DFT results

Task: estimate the hybrid DFT (HSE06) result for Ni7Cu2 in P-62m, hexagonal (remark: doubtful).
Answer: unit cell volume (9 atoms) 103.4 Å³